First-principles data

When Se on Cd's site in Cd4SeS3 in R3m (site 3a at 0 0 0.5) is calculated with r2SCAN+rVV10 with HSE06 band edges (remark: further charges may be stable), the (+/0) level relative to the valence band maximum is 0.37 eV, the (+/0) level's depth below the conduction band minimum is 1.34 eV, the (0/-) level relative to the valence band maximum is 1.55 eV and the (0/-) level's depth below the conduction band minimum is 0.16 eV.

When nitrogen on the selenium site in YSc₂In₃Se₆ in C2/m (8j site at (0.24, 0.17, 0.21)) is calculated with HSE06 hybrid DFT, the (0/-) level relative to the valence band maximum is 0.00 eV and the (0/-) level's depth below the conduction band minimum is 0.73 eV.